| formula | symmetry | functional | unit cell volume (Z = 4) [Å³] |
|---|---|---|---|
| Co<sub>5</sub>Hf | F-43m | optB86b-vdW | 291.7 |